Calculated properties

BaGeS3 (space group P21/c); r2SCAN+rVV10; K/G 1.94; vl 3.72 km/s; transverse sound velocity 2.06 km/s; average speed of sound 2.29 km/s; Debye temperature TD 229 K; minimum lattice thermal conductivity κ_min 0.49 W m⁻¹ K⁻¹
FeZn8 (space group I4/mmm); r²SCAN (remark: metallic, and in good metals electrons carry most of the heat); K/G 2.42; vl 4.51 km/s; transverse sound velocity 2.33 km/s; average speed of sound 2.60 km/s; Debye temperature TD 324 K; minimum lattice thermal conductivity κ_min 0.89 W m⁻¹ K⁻¹
Cr2Pt9Ga (space group No. 123); r²SCAN (remark: metallic, and in good metals electrons carry most of the heat); K/G 2.80; vl 4.42 km/s; transverse sound velocity 2.17 km/s; average speed of sound 2.44 km/s; Debye temperature TD 296 K; minimum lattice thermal conductivity κ_min 0.81 W m⁻¹ K⁻¹
Fe7(AsO4)6 (space group No. 2); r2SCAN+U; K/G 2.18; vl 6.07 km/s; transverse sound velocity 3.24 km/s; average speed of sound 3.62 km/s; Debye temperature TD 467 K; minimum lattice thermal conductivity κ_min 1.3 W m⁻¹ K⁻¹